[r²SCAN] Sc2CoAu (P4/mmm, No. 123): N(EF) = 0.47 per eV per atom